Simulation summary

crystal  space group  system  functional  remark  result  measured
BaPbS2  P2_1/c  -  r2SCAN+rVV10  -  modulus of rigidity (G) 15 GPa; elastic modulus 40 GPa  -
Sr2(CN2)I2  C2/m  -  r2SCAN+rVV10  -  I quadrupolar coupling constant C_Q (absolute value) 103 MHz; highest zero-field quadrupole resonance frequency of the I nuclei 30.5 MHz  -
KAu2F7  C2/c  -  r2SCAN shifted to the HSE06 gap  -  refractive index in the long-wavelength limit 1.62; electronic contribution to the dielectric constant 2.64; refractive index at 589 nm 1.65; optical birefringence (λ → ∞) 0.208; optical birefringence at 589 nm 0.230; V-number 34  -
SrAg2SeS  I4cm  -  r2SCAN+rVV10  -  electron band mass 0.25 m₀  -
RaCrP2O7  P-1  -  r2SCAN+U  -  mean Bader effective charge Q_B of Ra 1.75 e; mean Bader effective charge Q_B of Cr 1.53 e; mean Bader effective charge Q_B of P 3.86 e; mean Bader effective charge Q_B of O -1.57 e  -
Ga3Al2AsSb4  Imm2  +1.5% uniaxial strain along [010]  PET-OMat-S (machine-learned potential)  without LO-TO splitting  ω_max(Γ) 329 cm^-1  -
BaSrAuO3  C2/m  -  r2SCAN meta-GGA  -  formation energy relative to the convex hull 78 meV/atom; cohesive energy (E_coh) 4.68 eV per atom; density 7.56 g/cm3  -
Ba5AgAu  P2_1/m  -  r2SCAN meta-GGA  -  product of resistivity and electron mean free path along the least favourable axis 62.4 ×10⁻¹⁶ Ω m²; charge-current spin polarization P_j 3 %  -
Ba3Bi2(PO4)4  C2/c  -  r2SCAN+SOC  -  VB spin splitting 0.00 meV; α (VB spin splitting) 0.00 eV Å; conduction band spin-splitting energy 0.00 meV; spin-splitting parameter α of the conduction band 0.00 eV Å  -
AlAsS3  C2/m  holes  HSE06+SOC  -  absolute Seebeck coefficient S(T = 900 K) at doping level N = 1e+18 cm⁻³ 741 μV/K; absolute Seebeck coefficient S(T = 900 K) at doping level N = 1e+19 cm⁻³ 542 μV/K; absolute Seebeck coefficient S(T = 900 K) at doping level N = 1e+20 cm⁻³ 344 μV/K; absolute Seebeck coefficient S(T = 900 K) at doping level N = 1e+21 cm⁻³ 150 μV/K  -
Sr2InTaO6  I4/m  Li(Sr) defect, growth conditions most conducive to defect formation  r2SCAN with HSE06 band edges  The perfect crystal gains by a distortion that a defect or a carrier set off in another calculation, so it is probably unstable at 0 K, and these numbers are for the undistorted form  formation energy for E_F in the middle of the band gap 0.36 eV  -
Sm-type Li  -  -  r2SCAN meta-GGA  -  density 0.55 g/cm3; energy relative to the most stable decomposition products -2 meV/atom; N(E_F) 0.46 per eV per atom  Li (Im-3m): density = 0.535 g/cm³ (293 K)